| Compound | Space group | System | Theory | Remark | Result | lab value |
|---|---|---|---|---|---|---|
| AlB2-type hafnium diboride | - | - | optB86b-vdW | - | bulk modulus 258 GPa | bulk modulus 210 GPa (298 K, derived from measured Young's and shear moduli; common value for TiB2, ZrB2 and HfB2) |
| Au7Rb3 (010) surface | No. 65 | - | r2SCAN | - | surface energy 0.48 J/m2 | - |
| Co2Sc5Te | No. 140 | - | r2SCAN | - | resistivity times mean free path along worst axis 40.2 ×10⁻¹⁶ Ω m²; spin polarisation of current 7 % | - |
| Au2Y6TeSe3 | No. 12 | - | r²SCAN+rVV10 | - | colour CIELAB (L*) 66; colour CIELAB (a*) 2; colour CIELAB (b*) 13; colour CIELAB (C*) 13 | - |
| Ga2MnNb6 | No. 189 | - | r2SCAN | - | field gradient Vzz (Mn) 5.26 ×10²¹ V/m²; field gradient's asymmetry (Mn) 0.00; quadrupole coupling size (Mn) 41.9 MHz; highest NQR line (Mn) 12.6 MHz; field gradient Vzz (Ga) 6.41 ×10²¹ V/m²; field gradient's asymmetry (Ga) 0.00 | - |
| PuAcCaO6 | No. 163 | - | r²SCAN+U | - | calculated least direct gap 2.19 eV; calculated band gap with spin-orbit coupling 1.78 eV | - |
| Pt4Ru2W | No. 12 | - | r2SCAN | - | states at the Fermi level 0.96 per eV per atom | - |
| CdCl2-type nickel(II) chloride | - | - | HSE06 | - | spin moment of Ni 1.68 μB | ordered moment 2.11 μB (CdCl2 type, for Ni) |
| Zr2BaO5 | No. 12 | p-type carriers | r²SCAN + spin-orbit coupling | - | Seebeck coefficient at 300 K (doping 1e+18 per cm³) 659 μV/K; Seebeck coefficient at 300 K (doping 1e+19 per cm³) 461 μV/K; Seebeck coefficient at 300 K (doping 1e+20 per cm³) 262 μV/K; Seebeck coefficient at 300 K (doping 1e+21 per cm³) 73 μV/K | - |
| BiZnAu | No. 63 | - | rev-vdW-DF2 | - | density of states within about 0.2 eV of the Fermi level 0.356 states/eV per atom | - |
| ErCr2Si2 | I4/mmm | - | r2SCAN | - | electrons per atom (filled shells, Er 5d) 2.2; band centre from the Fermi level (filled shells, Er 5d) -2.55 eV; electrons per atom (filled shells, Cr 3d) 5.0; band centre from the Fermi level (filled shells, Cr 3d) -2.01 eV; electrons per atom (filled shells, Si 3p) 3.1; band centre from the Fermi level (filled shells, Si 3p) -3.13 eV | - |
| PtN2S2 | No. 12 | self-localized hole | r²SCAN+rVV10 | no self-trapped carrier was found | trapping energy 0.00 eV | - |